crystal, symmetry, theory, RI (long-wavelength limit), ion-clamped dielectric constant, 589 nm refractive index, birefringence in the long-wavelength limit, birefringence value (Δn) at λ = 589 nm, V-number
C13H9NO5, P-1, r2SCAN+rVV10 shifted to the HSE06 gap, 1.82, 3.31, 1.89, 0.533, 0.642, 14